Calculated properties

According to PBEsol, In<sub>2</sub>HfBr<sub>2</sub>I<sub>4</sub> [C2/m, no. 12] (+1.5% biaxial strain parallel to (100)) (remark: doubtful) has a hole effective mass (harmonic mean over directions) of 0.651 m₀.